Task: estimate the PET-OMAD-S (machine-learned potential) result for Al3Ag [Cmcm].
Answer: volume per atom 16.2 Å³/atom